Calculations on Tb5S7 (No. 12) with r²SCAN (remark: metallic, and in good metals electrons carry most of the heat) yield a ratio of bulk modulus to shear modulus of 2.02, a P-wave velocity VP of 4.77 km s⁻¹, a transverse speed of sound of 2.60 km s⁻¹, an average speed of sound of 2.90 km s⁻¹, a Debye temperature θD of 303 K and a minimum lattice thermal conductivity κ_min of 0.68 W/m·K.

With r²SCAN, we obtain for La3ZnSi2 (No. 62) (remark: metallic, and in good metals electrons carry most of the heat) a ratio of bulk modulus to shear modulus of 1.66, a P-wave velocity VP of 4.11 km s⁻¹, a transverse speed of sound of 2.38 km s⁻¹, an average speed of sound of 2.64 km s⁻¹, a Debye temperature θD of 263 K and a minimum lattice thermal conductivity κ_min of 0.55 W/m·K.

Calculations on Ba2CuAuO4 (No. 123) with r²SCAN (remark: metallic, and in good metals electrons carry most of the heat) yield a ratio of bulk modulus to shear modulus of 2.31, a P-wave velocity VP of 4.02 km s⁻¹, a transverse speed of sound of 2.11 km s⁻¹, an average speed of sound of 2.36 km s⁻¹, a Debye temperature θD of 274 K and a minimum lattice thermal conductivity κ_min of 0.70 W/m·K.

Calculations on MnRhSn (P63/mmc) with r²SCAN (remark: metallic, and in good metals electrons carry most of the heat) yield a ratio of bulk modulus to shear modulus of 3.55, a P-wave velocity VP of 4.58 km s⁻¹, a transverse speed of sound of 2.07 km s⁻¹, an average speed of sound of 2.34 km s⁻¹, a Debye temperature θD of 272 K and a minimum lattice thermal conductivity κ_min of 0.75 W/m·K.